DFT-r2SCAN gives La5Ca3 (space group P4/mmm, tetragonal) a volume of 40.4 Å³/atom.
r2SCAN+U gives Na2Mn2FeP3O12 (space group C2, monoclinic) a volume of 11.2 Å³/atom.
PET-MAD-S 1.6 (machine-learned potential) gives SrBaNF (space group R3m, rhombohedral) a volume of 20.8 Å³/atom.
DFT-r2SCAN predicts that Li2RuO3 (lithium ruthenate) (space group P21/m, monoclinic) has a volume of 8.7 Å³/atom.